Task: estimate the r2SCAN+rVV10 result for α-Al(100) on top of NaCl-type ThSe(100).
Answer: ideal work of separation (W_sep) 1.30 J/m², d_min (film–substrate) 2.84 Å and work function of Al minus that of ThSe 1.69 eV

Task: estimate the r2SCAN+rVV10 result for cubic BaO(100) on top of tetragonal SrTiN2(001).
Answer: ideal work of separation (W_sep) 1.41 J/m², d_min (film–substrate) 2.55 Å and interface dipole barrier -0.444 eV

Q: What does r2SCAN+rVV10 give for P212121 Ag2SiO3(010) on Fmmm Cs2P3(001)?
A: The ideal work of separation (W_sep) is 0.92 J/m², the d_min (film–substrate) is 2.40 Å and the interface dipole barrier is 4.04 eV.

Q: What does r2SCAN+rVV10 give for tetragonal Sn(100) on top of rhombohedral PdCoO2(01-12)?
A: The ideal work of separation (W_sep) is 1.46 J/m², the d_min (film–substrate) is 2.25 Å and the work function of Sn minus that of PdCoO2 is -1.05 eV.

Task: estimate the r2SCAN+rVV10 result for body-centered cubic Ra(100) on top of α-Ta(100).
Answer: ideal work of separation (W_sep) 1.22 J/m², d_min (film–substrate) 3.17 Å and work function of Ra minus that of Ta -1.59 eV

Task: estimate the r2SCAN+rVV10 result for A15 Cr3Si(110) on top of cubic LuNiSb(110) (remark: this method failed a lab check: work of separation).
Answer: ideal work of separation (W_sep) 3.41 J/m²

Task: estimate the r2SCAN+rVV10 result for antifluorite Rh2P(100) on top of tetragonal TiAlN2(001) [rock salt (100)].
Answer: ideal work of separation (W_sep) 3.70 J/m², d_min (film–substrate) 2.16 Å and work function of Rh2P minus that of TiAlN2 2.94 eV

Task: estimate the r2SCAN+rVV10 result for tetragonal SrWO4(112) on top of cubic SrCl2(110).
Answer: ideal work of separation (W_sep) 0.64 J/m², d_min (film–substrate) 2.55 Å and interface dipole barrier 0.30 eV

Q: What does r2SCAN+rVV10 give for tetragonal BiOI(001) on top of monoclinic Al2O3(100)?
A: The ideal work of separation (W_sep) is 0.286 J/m², the d_min (film–substrate) is 3.33 Å and the interface dipole barrier is -0.0706 eV.

Task: estimate the r2SCAN+rVV10 result for tetragonal Cu2HgGeS4(001) on top of trigonal BaMg2As2(0001).
Answer: ideal work of separation (W_sep) 0.84 J/m² and d_min (film–substrate) 2.35 Å

Task: estimate the r2SCAN+rVV10 result for cubic AuZn(100) on top of cubic InP(110) (remark: this method failed a lab check: work of separation).
Answer: ideal work of separation (W_sep) 1.30 J/m²

Task: estimate the r2SCAN+rVV10 result for I4/mmm MoSi2(001) on Fm-3m MnO(100) (remark: this method failed a lab check: work of separation).
Answer: ideal work of separation (W_sep) 2.19 J/m²

Task: estimate the r2SCAN+rVV10 result for Cr(110) on a TiO2-terminated BaTiO3(001) substrate (remark: this method failed a lab check: a work of adhesion's change between two substrates).
Answer: separation work 2.21 J/m², work of adhesion (limited to the metal's work of cohesion) 2.21 J/m² and wetting angle θ 107 °

Task: estimate the r2SCAN+rVV10 result for rhombohedral Pt3Te4(0001) on top of tetragonal TeO2(110) (remark: this method failed a lab check: work of separation).
Answer: ideal work of separation (W_sep) 0.25 J/m²

Q: What does r2SCAN+rVV10 give for orthorhombic PrScO3(100) on top of cubic GaP(110)?
A: The ideal work of separation (W_sep) is 1.38 J/m², the d_min (film–substrate) is 1.95 Å and the interface dipole barrier is -1.37 eV.

Task: estimate the r2SCAN+rVV10 result for cubic SrHg(110) on top of cubic LaAlO3(110) (remark: this method failed a lab check: work of separation).
Answer: ideal work of separation (W_sep) 1.60 J/m²

Q: What does r2SCAN+rVV10 give for P-62m Pd2Si(0001) on P63/mmc MoSe2(0001) (remark: this method failed a lab check: work of separation)?
A: The ideal work of separation (W_sep) is 1.01 J/m².

Task: estimate the r2SCAN+rVV10 result for bct In(110) on top of orthorhombic AlGaN2(100) [wurtzite (11-20)] (remark: this method failed a lab check: work of separation).
Answer: ideal work of separation (W_sep) 1.25 J/m²

Task: estimate the r2SCAN+rVV10 result for Re(0001) on Al2O3(0001) (corundum structure) (remark: this method failed a lab check: a work of adhesion's change between two substrates).
Answer: separation work 1.16 J/m², work of adhesion (limited to the metal's work of cohesion) 1.16 J/m² and wetting angle θ 130 °

Q: What does r2SCAN+rVV10 give for face-centered cubic Au(100) on top of tetragonal Cu2CdSnS4(001) (remark: this method failed a lab check: work of separation)?
A: The ideal work of separation (W_sep) is 0.97 J/m².

Task: estimate the r2SCAN+rVV10 result for Fm-3m K2Te(110) on Fd-3m MgAl2O4(110).
Answer: ideal work of separation (W_sep) 0.77 J/m², d_min (film–substrate) 2.50 Å and interface dipole barrier -1.52 eV

Task: estimate the r2SCAN+rVV10 result for orthorhombic Sr2Ta2O7(010) on top of rhombohedral AlF3(10-14).
Answer: ideal work of separation (W_sep) 1.06 J/m², d_min (film–substrate) 1.96 Å and interface dipole barrier -4.61 eV

Q: What does r2SCAN+rVV10 give for hexagonal TaB2(10-11) on top of orthorhombic LaOS(201) (remark: this method failed a lab check: work of separation)?
A: The ideal work of separation (W_sep) is 1.71 J/m².

Q: What does r2SCAN+rVV10 give for Pm-3n Cr3Si(111) on P6222 NbSi2(0001)?
A: The ideal work of separation (W_sep) is 4.71 J/m², the d_min (film–substrate) is 2.29 Å and the work function of Cr3Si minus that of NbSi2 is 0.0889 eV.